Simulation summary

At the r²SCAN+U level, monoclinic Mn4Sr7O15 in P2_1/c, No. 14 shows a theoretical slope of the minimum direct gap vs. ln(V/V0) of -3.29 eV, a relative change in magnetic moment per unit volumetric strain, (dM/M)/(dV/V) of 0.34 and a bulk modulus of 115 GPa.